Computed values

Formula, Space group, System, Method, Remark, Result
"a-O-In-Ga-Zn (14.3 at.% In, 14.3 at.% Ga and 14.3 at.% Zn, balance O)", -, "Mg in an interstitial position (Mg_i), site-to-site average", DFT (r2SCAN), the same calculation in HSE06 failed its lab check; a learned potential made the glass; only 1 of 6 sites gave a value, trap level Et − Ev (2+/0) 2.18 eV
Hf2TiNi4Si4, #71, -, DFT (r2SCAN), -, 5d-projected local density of states at the Fermi level per eV per hafnium atom 0.21; 3d-projected local density of states at the Fermi level per eV per titanium atom 0.26; 3d-projected local density of states at the Fermi level per eV per nickel atom 0.26; 3p-projected local density of states at the Fermi level per eV per silicon atom 0.11
SnSi2Ge2, #8, -, HSEsol, -, effective mass of electrons 0.24 m_0
Ta3Br7, #64, -, r2SCAN+rVV10 shifted to the HSE06 gap, -, computed absorption threshold measured from the band-gap energy 0.02 eV; photon energy at which the direct absorption coefficient reaches 10 μm⁻¹ 1.79 eV; direct optical absorption coefficient α at λ = 589 nm 30 per μm; η_max of an ideal 0.5 μm thick solar cell (direct transitions only) 26.0 %
Cs4NpCl7, #12, -, r2SCAN+rVV10, -, "unsigned on-site spin magnetic moment (Np, w/ SOC) 3.52 μB"
Cs2CdU3O12, #166, -, DFT (r2SCAN), -, net spin magnetisation including spin-orbit coupling 0.00 μB per formula unit
Sr2MgH6, P-3m1, "Mg on Sr's site, in equilibrium with the phases into which the crystal would decompose", r2SCAN with HSE06 band edges, -, charge-state +2 formation energy (EF at the VB maximum) -0.98 eV; charge-state 0 formation energy (EF at the VB maximum) 1.11 eV; charge-state -1 formation energy (EF at the VB maximum) 4.47 eV; charge-state -2 formation energy (EF at the VB maximum) 7.83 eV
La4Ag2C, C2/m, -, DFT (r2SCAN), -, 11 component of the elastic stiffness tensor in Voigt notation 54.5 GPa; 12 component of the elastic stiffness tensor in Voigt notation 34.9 GPa; 13 component of the elastic stiffness tensor in Voigt notation 39.2 GPa; 22 component of the elastic stiffness tensor in Voigt notation 58.6 GPa; 23 component of the elastic stiffness tensor in Voigt notation 33.4 GPa; 33 component of the elastic stiffness tensor in Voigt notation 82.9 GPa